Crystal  Symmetry  Functional  Computed band gap [eV]
Sc4AuAg3  P4/mmm  GGA-PBEsol  0.00